Calculated properties

1. Zn2CdO3 (I-4m2, no. 119): PBE+D4 unit cell volume 161.7 Å³, number of formula units Z 2, volume per atom 13.47 Å³
2. Sn2ZnBeAs4 (I-42m, no. 121): DFT (r2SCAN) unit cell volume 379.7 Å³, number of formula units Z 2, volume per atom 23.73 Å³
3. Ba2Zn2SiPb (P-6m2, no. 187): vdW-DF unit cell volume 195.2 Å³, number of atoms in the cell 6, volume per atom 32.54 Å³
4. corundum-type In2S3: PET-MAD-S 1.6 (machine-learned potential) unit cell volume (hexagonal axes, Z = 6) 667.4 Å³, volume per atom 22.25 Å³